DFT results

When YMgTiS4 (Imma) is calculated with r2SCAN, the cell volume is 623.3 Å³, the number of atoms in the cell is 28 and the volume per atom is 22.26 Å³.
We ran r2SCAN on ZnMg3S2Te2 (C2, #5) and found that its conventional cell volume (16 atoms) is 426.5 Å³.
When Cu2S (C2/m) is calculated with r2SCAN+D3(BJ) (remark: doubtful), the unit-cell volume is 169.7 Å³, the number of formula units Z is 4 and the volume per atom is 14.14 Å³.
We ran rev-vdW-DF2 on BiSb3Se2Te4 (R3m, #160) and found that its volume of the conventional unit cell (hexagonal axes, Z = 3) is 937.0 Å³ and its volume per atom is 31.23 Å³.
We ran PET-OMAD-S (machine-learned potential) on CaHfN2 (R-3m) and found that its unit cell volume (hexagonal axes, 12 atoms) is 152.5 Å³ and its volume per atom is 12.71 Å³.
We ran PBE+D3(BJ) on Mo2WReS8 (P-6m2, #187) and found that its unit cell volume (12 atoms) is 205.7 Å³.
When Lu4Sr3O9 (R3, #146) is calculated with r2SCAN, the unit cell volume (hexagonal axes, Z = 3) is 735.4 Å³.
When Hf8B2As2Te5 (R-3m, #166) is calculated with r2SCAN+rVV10, the volume of the unit cell (hexagonal axes) is 1089 Å³ and the number of formula units Z is 3.
When Mg2CdHgZn2Te6 (P2) is calculated with HSE06, the unit cell volume is 349.1 Å³ and the number of atoms in the cell is 12.
We ran r2SCAN on Ba8Sn2Bi (C2/m) and found that its conventional cell volume (22 atoms) is 1069 Å³.
We ran rev-vdW-DF2 on bcc Na and found that its cell volume is 72.56 Å³, its number of atoms in the cell is 2 and its volume per atom is 36.28 Å³.
When GaIn3TeSe2S (P2/m, #10) is calculated with r2SCAN+D3(BJ), the conventional cell volume is 464.7 Å³ and the number of formula units Z is 2.
When In2Ti6N7 (P-3m1) is calculated with r2SCAN, the cell volume (Z = 1) is 172.2 Å³ and the volume per atom is 11.48 Å³.
When Sr2Au3Pb (R-3m) is calculated with HISS, the conventional cell volume (hexagonal axes, Z = 3) is 454.0 Å³.
When C6Cl4BrNO (P21) is calculated with r2SCAN+D3(BJ), the cell volume is 457.5 Å³ and the number of atoms in the cell is 26.
We ran PET-OMat-S (machine-learned potential) on Nb2TaB4 (Immm, #71) and found that its unit cell volume is 147.6 Å³ and its number of formula units Z is 2.